Computed values

Compound, Space group, System, Functional, Remark, Result, lab value
Ga10NiSr3, Pmmm, -, r²SCAN, -, position of the reflectivity dip 480 nm; reflectivity at the dip 50 %, -
As2Hg, P-3m1, free carriers (electrons), HSE06 + spin-orbit coupling, -, thermoelectric power (TEP) at 900 K with doping of 1e+18 per cubic centimetre -86 μV/K; thermoelectric power (TEP) at 900 K with doping of 1e+19 per cubic centimetre -161 μV/K; thermoelectric power (TEP) at 900 K with doping of 1e+20 per cubic centimetre -207 μV/K; thermoelectric power (TEP) at 900 K with doping of 1e+21 per cubic centimetre -88 μV/K, -
baddeleyite (O2Zr), -, Mg–Ti complex (Mg(Zr)–Ti(Zr)), PBE0, the host may rearrange around Mg_Zr–Ti_Zr(+1); the host may rearrange around Mg_Zr(+1), binding energy for Mg(Zr)^+ + Ti(Zr)^0 → (Mg(Zr)–Ti(Zr))^+ (energy cost of separating the pair) -0.09 eV, -
AlP, Pbca, -, r²SCAN, -, theoretical band gap 2.40 eV, AlP (F-43m): band gap 2.49 eV